[r²SCAN] TiW3Al2C2 (P3m1): formation energy = -0.27 eV/atom